Calculated properties

* Pm-3m TaIr3(100) on Fm-3m MgO(100): r2SCAN+rVV10 (remark: this method failed a lab check: work of separation) work of separation W_sep 1.17 J/m2
* K2Se(110)/MgAs4(103) interface: r2SCAN+rVV10 work of separation W_sep 0.675 J/m2, shortest distance across the interface 2.45 angstrom, interfacial dipole energy -2.26 eV
* Mg2Ge(110)/CuInSe2(101) interface: r2SCAN+rVV10 work of separation W_sep 1.14 J/m2, shortest distance across the interface 2.60 angstrom, interfacial dipole energy -0.855 eV
* IrO2(100)/Pd(110) interface, lattice match 2: r2SCAN+rVV10 work of separation W_sep 2.42 J/m2, shortest distance across the interface 1.99 angstrom, work function of IrO2 minus that of Pd 1.34 eV
* Pt(111)/Ba3MgNb2O9(0001) interface: r2SCAN+rVV10 (remark: this method failed a lab check: work of separation) work of separation W_sep 1.27 J/m2
* HfSiO4(100)/Zn2SnO4(001) [spinel (100)] interface: r2SCAN+rVV10 work of separation W_sep 1.47 J/m2, shortest distance across the interface 2.04 angstrom, interfacial dipole energy 0.77 eV
* ErSb(100)/CuGaTe2(110) interface: r2SCAN+rVV10 (remark: this method failed a lab check: work of separation) work of separation W_sep 0.518 J/m2
* V(100)/cubic TaN(100) interface: r2SCAN+rVV10 work of separation W_sep 5.57 J/m2, shortest distance across the interface 1.92 angstrom, work function of V minus that of TaN 0.640 eV
* B13C2(01-12)/Cu3Ge(001) interface: r2SCAN+rVV10 work of separation W_sep 2.82 J/m2, shortest distance across the interface 1.98 angstrom, work function of B13C2 minus that of Cu3Ge 0.62 eV
* Ru(10-10)/GdTaO4(001) interface: r2SCAN+rVV10 (remark: this method failed a lab check: work of separation) work of separation W_sep 1.60 J/m2
* Fm-3m MgO(100) on Imma Zn2SnO4(001) [spinel (100)], fit 2: r2SCAN+rVV10 work of separation W_sep 1.03 J/m2, shortest distance across the interface 2.00 angstrom, interfacial dipole energy -0.515 eV
* FePt(001)/MnF2(100) interface: r2SCAN+rVV10 (remark: this method failed a lab check: work of separation) work of separation W_sep 1.19 J/m2